Compound, Space group, System, Theory, Remark, Result
zeta-Nb2O5, -, Sn_Nb, r²SCAN with HSE06 band edges, -, "no-phonon line energy for electron trapping by the defect in charge state 0 3.06 eV; structural relaxation energy after a defect of charge 0 captures an electron 1.29 eV; ⟨ħω⟩ (e⁻ capture, initial q = 0) 50 meV; HR factor S, lower limit (e⁻ capture, charge state 0) 25.5; classical barrier for nonradiative electron capture in the 0 charge state 0.62 eV; luminescence peak if a centre of charge 0 captures an electron radiatively 1.78 eV"
Tl3Tb2DySe6, "C2/m, No. 12", -, HSE06, 4f levels left out, computed band gap Eg 1.7 eV